Computed values

VRhPt₂ in Amm2, #38 | r2SCAN | states at Fermi level with spin-orbit coupling 0.81 per eV per atom | cohesive energy with spin-orbit coupling 5.52 eV/atom
fergusonite lutetium niobate in C2/c, #15, H interstitial (Hᵢ) | r2SCAN with HSE06 band edges | zero phonon line (hole capture at charge -1) 3.77 eV | relaxation energy (hole capture at charge -1) 2.38 eV | emission peak if radiative (hole capture at charge -1) 1.39 eV | emission width at 300 K (hole capture at charge -1) 0.93 eV